Simulation summary

CuPd4Se8 (F-43m) | r2SCAN | R(450 nm): 53 % | R(550 nm): 56 % | R(633 nm): 54 % | R(650 nm): 54 %
NbNiAs (Pnma) | r2SCAN | unsigned quadrupole coupling constant (QCC) of Ni: 5.64 MHz | highest ν_NQR(Ni): 2.88 MHz | Vzz(As): 5.48 ×10²¹ V/m² | EFG asymmetry (As): 0.01 | unsigned quadrupole coupling constant (QCC) of As: 41.2 MHz | highest ν_NQR(As): 20.6 MHz